Computed values

intermetallic Hf5Pt3 (No. 115) was studied in r²SCAN, where its cell volume equals 148.6 Å³ and its number of formula units Z equals 1.

Within r²SCAN+rVV10, Ag3TaS4 (P-43m) is found to have a cell volume of 217.7 Å³, a number of atoms in the cell of 8 and a volume per atom of 27.21 Å³.

Within PBE, intermetallic CaNiIn4 (No. 63) is found to have a cell volume of 554.2 Å³, a number of formula units Z of 4 and a volume per atom of 23.09 Å³.

Mg2Zn3O5 (magnesium zinc oxide) (No. 8) was studied in r²SCAN, where its cell volume equals 236.1 Å³ and its number of formula units Z equals 2.

Within r²SCAN+SOC, intermetallic AgAlIn2 (No. 38) is found to have a cell volume of 175.0 Å³ and a number of formula units Z of 2.

Cd2Zn2Se3S (No. 42) was studied in Stillinger-Weber (force field), where its cell volume (32 atoms) equals 780.3 Å³.

Gd2LaNi4P4 (Immm) was studied in PBE+U, where its cell volume equals 362.1 Å³ and its number of formula units Z equals 2.

intermetallic CaMgPt4 (No. 216) was studied in r²SCAN-L, where its cell volume (24 atoms) equals 438.9 Å³.

Li5CuAs2 (lithium copper arsenide) (No. 51) was studied in r²SCAN+rVV10, where its cell volume (Z = 2) equals 243.0 Å³.

Ca3AlGa2Si2TaO14 (No. 5) was studied in r²SCAN, where its cell volume equals 559.9 Å³ and its number of formula units Z equals 2.

Within SG4, CaTaN2 (calcium tantalum nitride) (No. 166) is found to have a cell volume (hexagonal axes, Z = 3) of 141.8 Å³ and a volume per atom of 11.82 Å³.

Within r²SCAN, MnIrTe (manganese iridium telluride) (No. 216) is found to have a cell volume (Z = 4) of 233.6 Å³.

Within PET-OMat-S (machine-learned potential), intermetallic Nb5Mn (No. 65) is found to have a cell volume of 205.2 Å³ and a number of atoms in the cell of 12.

Within r²SCAN+D3(BJ), C16H10ZnN4O2 (No. 2) (remark: doubtful: it relaxed to a cell whose proportions differ from the given one's by over 8%) is found to have a cell volume (33 atoms) of 320.4 Å³.

MgB4 (magnesium boride) (No. 62) was studied in r²SCAN, where its cell volume equals 177.6 Å³ and its number of atoms in the cell equals 20.

Ni4InSb (nickel indium antimonide) (No. 187) was studied in r²SCAN, where its cell volume equals 81.54 Å³ and its number of atoms in the cell equals 6.